RbCdFeCl5 (C2/c, no. 15)
functional: r²SCAN+U+rVV10
3p orbital population per Cl atom (occupied states): 5.7
Cl 3p-band center vs. VBM (occupied states): -2.46 eV

Ti2W2Mn (I4/mmm)
functional: DFT-r2SCAN
3d orbital population per Ti atom (occupied states): 2.9
normalized first moment of the occupied Ti 3d projected density of states about EF: -1.59 eV
5d orbital population per W atom (occupied states): 5.1
normalized first moment of the occupied W 5d projected density of states about EF: -2.26 eV
3d orbital population per Mn atom (occupied states): 5.7
normalized first moment of the occupied Mn 3d projected density of states about EF: -2.30 eV

TlPbTiBr6 (P1, no. 1)
functional: r²SCAN+U+rVV10
3d orbital population per Ti atom (occupied states): 2.4
Ti 3d-band center vs. VBM (occupied states): -2.09 eV
4p orbital population per Br atom (occupied states): 5.4
Br 4p-band center vs. VBM (occupied states): -2.48 eV

Ba8PdAu4 (R-3m, no. 166)
functional: DFT-r2SCAN
5p orbital population per Ba atom (occupied states): 6.0
normalized first moment of the occupied Ba 5p projected density of states about EF: -14.47 eV
4d orbital population per Pd atom (occupied states): 9.7
normalized first moment of the occupied Pd 4d projected density of states about EF: -2.69 eV
5d orbital population per Au atom (occupied states): 9.8
normalized first moment of the occupied Au 5d projected density of states about EF: -4.88 eV